Calculations on Mn$_{2}$CoRu$_{3}$Sn$_{2}$ [Fmmm] with r²SCAN yield a conventional cell volume (Z = 4) of 472.4 Å³.
With HSE06, we obtain for HfZrCGe [P$\bar{6}$m2] a volume of the conventional unit cell of 128.9 Å³ and a number of atoms in the cell of 8.
With PBEsol, we obtain for InGaAs$_{2}$ [P3m1] a volume of the unit cell of 102.1 Å³ and a number of formula units Z of 1.
Calculations on Cd$_{3}$(AsO$_{4}$)$_{2}$ [P$\bar{1}$] with r²SCAN yield a unit cell volume (13 atoms) of 185.0 Å³ and a volume per atom of 14.23 Å³.
Calculations on TiHfSi4 [F222] with PBEsol yield a unit cell volume of 356.5 Å³ and a number of atoms in the cell of 24.
With PBE, we obtain for Ag a volume of the unit cell of 71.30 Å³, a number of atoms in the cell of 4 and a volume per atom of 17.82 Å³.
With r2SCAN+rVV10, we obtain for Ca3Al2As4 [C2/c] a volume of the conventional unit cell (36 atoms) of 860.8 Å³ and a volume per atom of 23.91 Å³.
Calculations on Sb$_{3}$Te$_{2}$ [P$\bar{3}$m1] with PBEsol yield a unit cell volume of 926.1 Å³ and a number of atoms in the cell of 30.
Calculations on GdHoAg2O4 [P-3m1] with r²SCAN yield a unit cell volume (Z = 1) of 133.6 Å³.
With rev-vdW-DF2, we obtain for PdSiS3 [Pmma] a unit cell volume of 206.0 Å³ and a number of formula units Z of 2.
With PET-OMAD-S (machine-learned potential), we obtain for CuPt-ordered Ga2AsSb [R3m] a volume of the conventional unit cell (hexagonal axes) of 307.0 Å³ and a number of formula units Z of 3.
Calculations on Cr$_{4}$Al [I4/m] with r²SCAN yield a unit cell volume (Z = 2) of 132.0 Å³ and a volume per atom of 13.20 Å³.
With r²SCAN, we obtain for LaIrO$_{3}$ [Pnma] a conventional cell volume (Z = 4) of 254.6 Å³.
Calculations on CaCu6Ga6 [Immm] with r²SCAN yield a cell volume V of 373.9 Å³ and a number of atoms in the cell of 26.
Calculations on CoNi$_{2}$CuAl$_{4}$ [Pmmm] with HSE06 yield a unit cell volume (Z = 1) of 95.43 Å³ and a volume per atom of 11.93 Å³.
With r2SCAN+rVV10, we obtain for zinc blende BePo [F$\bar{4}$3m] a unit cell volume (Z = 4) of 199.8 Å³.
With PBEsol, we obtain for BaCaTe$_{2}$ [P4/mmm] a cell volume V (4 atoms) of 148.7 Å³.
With PET-OMat-S+D3(BJ) (machine-learned potential), we obtain for BiSbSeTe$_{2}$ [R3m] a unit cell volume (hexagonal axes, 15 atoms) of 459.3 Å³ and a volume per atom of 30.62 Å³.
Calculations on Ra2TiTcO6 [Amm2] with r2SCAN+rVV10 yield a cell volume V (Z = 2) of 268.8 Å³.
Calculations on tetragonal rutile SnO$_{2}$ with MACE-MPA-0 (machine-learned potential) yield a cell volume of 75.20 Å³ and a number of atoms in the cell of 6.
Calculations on KScSeS [C2/m] with PBEsol yield a volume of the unit cell (Z = 4) of 380.3 Å³ and a volume per atom of 23.77 Å³.
With r²SCAN, we obtain for Ti4CSb2P [P-3m1] a cell volume of 131.1 Å³ and a number of atoms in the cell of 8.
With r²SCAN, we obtain for Zn$_{2}$TeSe [P$\bar{4}$m2] a conventional cell volume of 102.3 Å³, a number of formula units Z of 1 and a volume per atom of 25.58 Å³.
With r²SCAN, we obtain for sinoite (Si$_{2}$N$_{2}$O) a cell volume (20 atoms) of 237.3 Å³.